crystal & space group & functional & result \\
\hline
zinc-blende GaAs & F-43m & PBE+D3(BJ) & volume of the unit cell 183.1 Å³; number of atoms in the cell 8 \\
HfMg5 & P2/m & HSE06 hybrid DFT & volume of the unit cell 132.6 Å³; number of atoms in the cell 6; volume per atom 22.10 Å³ \\
ordered Ge₀.₇₅Si₀.₂₅S₂ & #9 & optB86b-vdW & cell volume V 1163 Å³; number of atoms in the cell 48 \\
Ni₇B₈ & #71 & DFT (PBE) & volume of the conventional unit cell 240.9 Å³; number of formula units Z 2 \\
CdMg3F8 & C2/m & revPBE+D3(BJ) & unit-cell volume 302.8 Å³; number of formula units Z 2 \\
Mg₂NiGa₃ & #63 & r2SCAN meta-GGA & unit cell volume (24 atoms) 379.9 Å³; volume per atom 15.83 Å³ \\
Cu₂₉Se₁₆ & #2 & r2SCAN meta-GGA & volume of the conventional unit cell (45 atoms) 812.2 Å³; volume per atom 18.05 Å³ \\
B2 PdIn & - & rSCAN & unit cell volume (Z = 1) 35.01 Å³ \\
NbP (niobium phosphide) & #187 & DFT (PBE) & volume of the unit cell 32.11 Å³; number of atoms in the cell 2; volume per atom 16.05 Å³ \\
Fe5B2 & Cmmm & r2SCAN meta-GGA & cell volume 136.1 Å³; number of atoms in the cell 14; volume per atom 9.720 Å³ \\
CsBa₄Au₃Sb₂ & #160 & r²SCAN+rVV10 & unit cell volume (hexagonal axes, Z = 3) 1046 Å³ \\
TmNiAl & #189 & r2SCAN meta-GGA & unit cell volume 155.4 Å³; number of atoms in the cell 9 \\